Ag4CdHgBr8 (Amm2) by DFT (r2SCAN) => unit cell volume (28 atoms) 898.3 Å³
Al4P3Bi (I-42m, No. 121) by optB88-vdW => unit cell volume (16 atoms) 380.0 Å³
Sc2V3Rh (R-3m, No. 166) by AM05 => unit cell volume (hexagonal axes) 286.2 Å³, number of atoms in the cell 18
MnSnSb2 (I-42d, No. 122) by HSE06+D3 => unit cell volume (Z = 4) 509.0 Å³
ErFe3N4 (Pnma, No. 62) by DFT (r2SCAN) => unit cell volume (Z = 4) 395.8 Å³, volume per atom 12.37 Å³
Sc2O (P-3m1) by DFT (r2SCAN) => unit cell volume 46.73 Å³, number of atoms in the cell 3
MgCd3Zn2S6 (P3m1, No. 156) by PET-MAD-S 1.6 (machine-learned potential) => unit cell volume 275.1 Å³, number of formula units Z 1
ZrTi2S (Cmcm, No. 63) by DFT (r2SCAN) => unit cell volume (Z = 4) 263.2 Å³
ZrTiCu (Cmmm, No. 65) by PET-OMat-S (machine-learned potential) => unit cell volume (12 atoms) 209.6 Å³
Ti4InN2S (P-6m2, No. 187) by DFT-PBEsol => unit cell volume (8 atoms) 103.3 Å³
Ni43Au14BeSi (P3, No. 143) by DFT (r2SCAN) => unit cell volume (Z = 1) 725.7 Å³
Nb2VNi (Ama2, No. 40) by SevenNet-0 (machine-learned potential) => unit cell volume (Z = 4) 245.7 Å³
half-Heusler LiZnN by DFT-PBEsol => unit cell volume 114.8 Å³, number of formula units Z 4, volume per atom 9.563 Å³
TaPbSe2 (P-6m2, No. 187) by DFT (LDA) => unit cell volume (4 atoms) 92.13 Å³, volume per atom 23.03 Å³
CsBiSTe (R3m, No. 160) by hybrid DFT (HSE06) => unit cell volume (hexagonal axes, 12 atoms) 425.6 Å³
NiSn2 (Pnnm) by hybrid DFT (HSE06) (remark: doubtful: it relaxed to a cell whose proportions differ from the given one's by over 8%) => unit cell volume (6 atoms) 122.5 Å³, volume per atom 20.41 Å³
HgMoO4 (I4_1/a, No. 88) by HSEsol => unit cell volume (Z = 4) 301.4 Å³, volume per atom 12.56 Å³
Ag5In2Cl12 (P-1, No. 2) by DFT (r2SCAN) => unit cell volume 480.1 Å³, number of atoms in the cell 19, volume per atom 25.27 Å³
Sr2SbVO6 (P4/mmm, No. 123) by DFT-PBEsol => unit cell volume 125.5 Å³, number of formula units Z 1, volume per atom 12.55 Å³
TiNbCo6 (Fm-3m, No. 225) by DFT (LDA) => unit cell volume (Z = 4) 351.5 Å³
CuAlO2 (P4/mmm, No. 123) by PBE+D3(BJ) => unit cell volume 41.97 Å³, number of atoms in the cell 4
LiAg2BN2 (I4/mmm, No. 139) by PET-OMat-S (machine-learned potential) => unit cell volume 171.0 Å³, number of formula units Z 2
TaW2S4Te2 (Cm, No. 8) by r2SCAN+D3(BJ) => unit cell volume 378.0 Å³, number of atoms in the cell 18
PtAg2 (P-3m1, No. 164) by EAM (force field) => unit cell volume 47.53 Å³, number of formula units Z 1